Calculated properties

According to r2SCAN meta-GGA, ScIrH3 (Cmcm) has a states at Fermi level with spin-orbit coupling of 0.11 per eV per atom and a cohesive energy with spin-orbit coupling of 4.13 eV/atom.

At the r2SCAN meta-GGA level, orthorhombic In6 La1 Sr5 (Cmmm) shows a reflectance (450 nm) of 61 %, a reflectance (550 nm) of 63 %, a reflectance (633 nm) of 62 % and a reflectance (650 nm) of 61 %.